Simulation summary

[SevenNet-l3i5 (machine-learned potential)] Li3UO4 [Cmmm]: volume = 11.4 Å³ per atom